Within r2SCAN meta-GGA, KLiFe2O4 [P6_322] is found to have a unit cell volume of 246.4 Å³, a number of formula units Z of 2 and a volume per atom of 15.40 Å³.
VWN3 [Pca21] was studied in r2SCAN+rVV10, where its unit cell volume equals 382.4 Å³ and its number of atoms in the cell equals 40.
CsRbNa2Se2 [P4mm] was studied in DFT-LDA, where its volume of the unit cell equals 178.8 Å³ and its number of formula units Z equals 1.
Within r2SCAN meta-GGA, La2Pd2O5 [P4_2/m] is found to have a unit cell volume (Z = 2) of 253.1 Å³.
MgLa2SnO6 [R-3] was studied in HSE06 hybrid DFT, where its conventional cell volume (hexagonal axes) equals 385.2 Å³ and its number of formula units Z equals 3.
Within DFT (PBE), Pd12ZrGe2Si3 [P-6] is found to have a unit cell volume of 275.3 Å³ and a number of atoms in the cell of 18.
cubic rubidium magnesium trifluoride was studied in r2SCAN meta-GGA, where its volume of the conventional unit cell equals 66.46 Å³, its number of atoms in the cell equals 5 and its volume per atom equals 13.29 Å³.
Within r2SCAN meta-GGA, RbK2HgF6 [P2_1/c] is found to have a unit-cell volume (Z = 2) of 384.4 Å³.
FeB-type titanium monosilicide [Pnma] was studied in DFT (PBE), where its volume of the conventional unit cell equals 119.6 Å³, its number of formula units Z equals 4 and its volume per atom equals 14.95 Å³.
AlSnTaO6 [P-421m] was studied in r2SCAN+rVV10, where its unit cell volume (18 atoms) equals 195.1 Å³.
BaPbPI [Pmm2] was studied in DFT (PBE), where its conventional cell volume equals 196.3 Å³ and its number of formula units Z equals 1.
Within optB88-vdW, ZrRuN2 [R-3m] is found to have a unit cell volume (hexagonal axes) of 128.8 Å³ and a number of formula units Z of 3.
Within HSE06 hybrid DFT, CdZnSi2As4 [I-4] is found to have a volume of the conventional unit cell of 364.5 Å³, a number of formula units Z of 2 and a volume per atom of 22.78 Å³.
Within MACE-MPA-0 (machine-learned potential), Cu2ZnSnSeS3 [Cm] is found to have a unit-cell volume of 339.8 Å³, a number of formula units Z of 2 and a volume per atom of 21.24 Å³.
Within PET-MAD-S 1.6 (machine-learned potential), BaAl2GaSi [I4mm] is found to have a unit-cell volume of 218.2 Å³ and a number of formula units Z of 2.
Within r2SCAN+U, Sr3Fe2W2O12 [R3] is found to have a unit-cell volume (hexagonal axes, 57 atoms) of 721.1 Å³.